{"formula": "Ti3Co3SiB2", "sg": "No. 189", "xc": "DFT-r2SCAN", "density [g/cm³]": 6.21, "energy above competing phases [meV/atom]": 104, "cohesive energy [eV/atom]": 5.69, "states at Fermi level [per eV per atom]": 0.52}
{"formula": "gamma-TiCu", "xc": "DFT-PBE", "density [g/cm³]": 6.41, "energy above competing phases [meV/atom]": -11, "cohesive energy [eV/atom]": 4.55, "states at Fermi level [per eV per atom]": 0.63, "experiment": "TiCu (amorphous): density 6.25 g/cm³"}
{"formula": "CoIrO2", "sg": "R-3m", "xc": "r²SCAN+U", "density [g/cm³]": 11.83, "energy above competing phases [meV/atom]": 96, "states at Fermi level [per eV per atom]": 0.37}
{"formula": "HfCo2Ge2", "sg": "No. 139", "xc": "DFT-r2SCAN", "density [g/cm³]": 10.36, "energy above competing phases [meV/atom]": 109, "cohesive energy [eV/atom]": 5.04, "states at Fermi level [per eV per atom]": 0.47}
{"formula": "rhombohedral rubidium germanium tribromide", "xc": "DFT-r2SCAN", "density [g/cm³]": 3.66, "energy above competing phases [meV/atom]": 16, "cohesive energy [eV/atom]": 2.91}
{"formula": "Na2CuNiO4", "sg": "No. 2", "xc": "r²SCAN+U", "density [g/cm³]": 4.86, "energy above competing phases [meV/atom]": 26}
{"formula": "Eu2IrSn", "sg": "No. 160", "xc": "DFT-r2SCAN", "density [g/cm³]": 9.96, "energy above competing phases [meV/atom]": 207, "cohesive energy [eV/atom]": 4.18, "states at Fermi level [per eV per atom]": 1.40}
{"formula": "ullmannite-type BiIrSe", "xc": "DFT-r2SCAN", "density [g/cm³]": 12.49, "energy above competing phases [meV/atom]": -73, "cohesive energy [eV/atom]": 4.30, "experiment": "density 12.82 g/cm³ (pyrite type, 298 K, ordered, X-ray density)"}
{"formula": "MgNiTe", "sg": "F-43m", "xc": "DFT-r2SCAN", "density [g/cm³]": 6.29, "energy above competing phases [meV/atom]": 217, "cohesive energy [eV/atom]": 3.37, "states at Fermi level [per eV per atom]": 0.01}
{"formula": "MoOsB4", "sg": "No. 187", "xc": "DFT-r2SCAN", "density [g/cm³]": 9.90, "energy above competing phases [meV/atom]": 30, "cohesive energy [eV/atom]": 6.73, "states at Fermi level [per eV per atom]": 0.28}
{"formula": "NpSn2Ge", "sg": "No. 123", "xc": "DFT-r2SCAN", "density [g/cm³]": 9.66, "cohesive energy [eV/atom]": 4.01, "states at Fermi level [per eV per atom]": 0.619}
{"formula": "LaCm3O6", "sg": "P3m1", "xc": "DFT-r2SCAN", "density [g/cm³]": 10.55, "energy above competing phases [meV/atom]": 10, "cohesive energy [eV/atom]": 6.77}
{"formula": "IrSeI", "sg": "No. 156", "xc": "r²SCAN+rVV10", "density [g/cm³]": 9.05, "energy above competing phases [meV/atom]": 115, "cohesive energy [eV/atom]": 4.10}
{"formula": "SrMnSbAs", "sg": "No. 139", "xc": "DFT-r2SCAN", "density [g/cm³]": 5.48, "cohesive energy [eV/atom]": 3.49, "states at Fermi level [per eV per atom]": 0.123}
{"formula": "lithium nitridoferrate(III)", "sg": "No. 122", "xc": "r²SCAN+rVV10", "density [g/cm³]": 3.24, "cohesive energy [eV/atom]": 3.79}
{"formula": "KBOS", "sg": "No. 36", "xc": "r²SCAN+rVV10", "density [g/cm³]": 2.04, "energy above competing phases [meV/atom]": 44, "cohesive energy [eV/atom]": 5.06}
{"formula": "sodium aluminum iodide", "sg": "No. 19", "xc": "r²SCAN+rVV10", "density [g/cm³]": 3.98, "energy above competing phases [meV/atom]": 12, "cohesive energy [eV/atom]": 2.78}
{"formula": "KPd2S3", "sg": "No. 166", "xc": "DFT-r2SCAN", "density [g/cm³]": 4.21, "energy above competing phases [meV/atom]": -8, "cohesive energy [eV/atom]": 3.71}
{"formula": "SmRhBi", "sg": "Pnma", "xc": "DFT-PBE", "density [g/cm³]": 10.86, "energy above competing phases [meV/atom]": 17, "states at Fermi level [per eV per atom]": 0.65}
{"formula": "KCuZnS2", "sg": "No. 119", "xc": "r²SCAN+rVV10", "density [g/cm³]": 3.95, "energy above competing phases [meV/atom]": 15, "cohesive energy [eV/atom]": 3.49, "experiment": "KCuZnS2 (tetragonal, I4/mmm): density 3.78 g/cm³ (calculated from X-ray cell)"}
{"formula": "Ag3Fe2O5", "sg": "No. 2", "xc": "r²SCAN+U", "density [g/cm³]": 6.67, "energy above competing phases [meV/atom]": 27}
{"formula": "YNiIr2Si2", "sg": "No. 74", "xc": "DFT-r2SCAN", "density [g/cm³]": 10.76, "energy above competing phases [meV/atom]": 24, "cohesive energy [eV/atom]": 6.37, "states at Fermi level [per eV per atom]": 0.31}
{"formula": "Li2BC", "sg": "No. 160", "xc": "DFT-r2SCAN", "density [g/cm³]": 1.53, "energy above competing phases [meV/atom]": 13, "cohesive energy [eV/atom]": 4.56, "states at Fermi level [per eV per atom]": 0.14}
{"formula": "Ba3NiRh", "sg": "No. 160", "xc": "r²SCAN+rVV10", "density [g/cm³]": 4.91, "cohesive energy [eV/atom]": 3.58, "states at Fermi level [per eV per atom]": 0.29}